According to r2SCAN+U, MgCrMoO4 (P4122) has a cell volume (Z = 4) of 314.2 Å³ and a volume per atom of 11.22 Å³.

At the LDA level, La2CoGa intermetallic (R3m, no. 160) shows a cell volume (hexagonal axes, Z = 3) of 280.8 Å³.

At the GGA-PBE level, TaN (I41md) shows a cell volume (Z = 4) of 87.42 Å³ and a volume per atom of 10.93 Å³.

According to r²SCAN, NiFe5O6F2 (R-3m) has a cell volume (hexagonal axes, Z = 3) of 455.7 Å³ and a volume per atom of 10.85 Å³.

At the GGA-PBE level, barium thorium sulfide (Ba2ThS6) (P42/nmc, no. 137) shows a cell volume (Z = 2) of 495.2 Å³ and a volume per atom of 27.51 Å³.

At the r²SCAN level, SrY2Mg3 intermetallic (P4/mmm, no. 123) shows a cell volume of 182.9 Å³ and a number of formula units Z of 1.

According to WC, In3AlP2Sb2 (Cm, no. 8) has a cell volume (16 atoms) of 458.3 Å³.

According to optB86b-vdW, AuGeP (Cc, no. 9) has a cell volume (12 atoms) of 240.1 Å³ and a volume per atom of 20.01 Å³.

According to HSE06, MgSc2Zr intermetallic (P4/mmm, no. 123) has a cell volume of 95.69 Å³, a number of formula units Z of 1 and a volume per atom of 23.92 Å³.

At the r²SCAN level, silver zinc fluoride (Ag2ZnF4) (Pbca, no. 61) shows a cell volume (28 atoms) of 377.2 Å³ and a volume per atom of 13.47 Å³.

According to HSE06, PdAgZnTl intermetallic (F-43m, no. 216) has a cell volume of 282.1 Å³ and a number of atoms in the cell of 16.

According to r2SCAN+rVV10, potassium yttrium oxide (KYO2) (P63/mmc, no. 194) has a cell volume (8 atoms) of 126.6 Å³.

According to r²SCAN, bismuth titanium oxide (Bi2Ti2O7) (Cc, no. 9) has a cell volume of 573.3 Å³ and a number of atoms in the cell of 44.

At the SevenNet-l3i5 (machine-learned potential) level, NdNiAl2 intermetallic (Cmcm, no. 63) shows a cell volume (16 atoms) of 308.3 Å³.

According to r2SCAN+rVV10, Pb6HgSe7 (I4/mmm) has a cell volume (Z = 2) of 790.7 Å³ and a volume per atom of 28.24 Å³.

According to r²SCAN, Li3WO4(OH) (P1, no. 1) has a cell volume (Z = 2) of 188.8 Å³.

At the r2SCAN+U+rVV10 level, sodium copper oxide (NaCuO2) (C2/m, no. 12) shows a cell volume (8 atoms) of 88.48 Å³.

According to r2SCAN+U, TiGe2O6 (Pbcn, no. 60) has a cell volume (36 atoms) of 342.4 Å³.

According to r²SCAN, GaBAs2 (P-4m2, no. 115) has a cell volume of 71.87 Å³ and a number of formula units Z of 1.

According to GGA-PBEsol, Ga2AlP2N (Cm, no. 8) has a cell volume (12 atoms) of 200.9 Å³.

According to PET-OMAD-S (machine-learned potential), strontium fluoride (SrF2) (P4/nmm, no. 129) has a cell volume (Z = 2) of 88.92 Å³ and a volume per atom of 14.82 Å³.

At the MACE-MPA-0 (machine-learned potential) level, Sr3V2O8 (R-3m) shows a cell volume (hexagonal axes, Z = 3) of 573.5 Å³ and a volume per atom of 14.70 Å³.

At the GGA-PBEsol level, KCdSbBrCl5 (P1, no. 1) shows a cell volume (Z = 1) of 281.3 Å³ and a volume per atom of 31.26 Å³.

At the PBE+U level, CsCoMnF6 (Imma) shows a cell volume (Z = 4) of 595.1 Å³.

At the r²SCAN level, zirconium nickel rhodium boride (Zr2NiRh5B) (I4mm, no. 107) shows a cell volume (18 atoms) of 251.5 Å³.

At the r²SCAN level, CsCa2La2BiFe2TiO12 (P-1, no. 2) shows a cell volume (42 atoms) of 618.2 Å³ and a volume per atom of 14.72 Å³.

At the r²SCAN level, CsCl-type ScPd shows a cell volume of 35.74 Å³ and a number of atoms in the cell of 2.

At the SevenNet-0 (machine-learned potential) level, MoCu3 intermetallic (Pmmn, no. 59) shows a cell volume of 101.6 Å³, a number of formula units Z of 2 and a volume per atom of 12.70 Å³.

At the r²SCAN level, titanium indium carbide (Ti12In5C8) (P-6m2, no. 187) shows a cell volume (Z = 1) of 346.0 Å³.

At the r²SCAN level, Mg2PtCd2 (Pn-3m) shows a cell volume (10 atoms) of 235.9 Å³.

According to GGA-PBEsol, CsLaSSe (R3m, no. 160) has a cell volume (hexagonal axes, 12 atoms) of 398.1 Å³ and a volume per atom of 33.17 Å³.

At the r2SCAN+U level, Rb3K2Mn3F12 (P2) shows a cell volume of 322.8 Å³ and a number of formula units Z of 1.